Simulation summary

Boltzmann equation in r²SCAN+U, with Sr's mass set to 24.3 run on SrV4O9 (P4/n), temperature: 300, mass of: Sr, mass: 24.3 (remark: without scattering by spins) finished: average lattice thermal conductivity at 300 K (BTE, r2SCAN+U) with the atomic mass of one element changed = 8.53 W/m·K, κ_L along the highest-κ_L direction with one element's mass modified (BTE, r²SCAN+U, 300 K) = 10.81 W/m·K, smallest principal value of the lattice thermal conductivity tensor at 300 K from the Boltzmann transport equation with r²SCAN+U and a modified mass for one element = 3.96 W/m·K, ratio of highest to lowest directional lattice thermal conductivity at 300 K from the Boltzmann transport equation with r2SCAN+U and a modified atomic mass for one element = 2.73, mean lattice thermal conductivity κ_l at 300 K with all elements monoisotopic and one assigned a different mass (Boltzmann transport, r2SCAN with a Hubbard U) = 8.56 W/m·K, a-axis phonon thermal conductivity κ_ph at T = 300 K (Boltzmann transport, r2SCAN with Hubbard U, one element's mass artificially changed) = 10.81 W/m·K
Boltzmann equation in r²SCAN+U, with Ca's mass set to 300 run on calcium vanadium oxide CaV4O9 (P4/n), temperature: 300, grain: 50, mass of: Ca, mass: 300.0 (remark: without scattering by spins) finished: average lattice thermal conductivity at 300 K (BTE, r2SCAN+U) with the atomic mass of one element changed = 5.28 W/m·K, κ_L along the highest-κ_L direction with one element's mass modified (BTE, r²SCAN+U, 300 K) = 6.26 W/m·K, smallest principal value of the lattice thermal conductivity tensor at 300 K from the Boltzmann transport equation with r²SCAN+U and a modified mass for one element = 3.32 W/m·K, ratio of highest to lowest directional lattice thermal conductivity at 300 K from the Boltzmann transport equation with r2SCAN+U and a modified atomic mass for one element = 1.89, mean lattice thermal conductivity κ_l at 300 K with all elements monoisotopic and one assigned a different mass (Boltzmann transport, r2SCAN with a Hubbard U) = 5.37 W/m·K, a-axis phonon thermal conductivity κ_ph at T = 300 K (Boltzmann transport, r2SCAN with Hubbard U, one element's mass artificially changed) = 6.26 W/m·K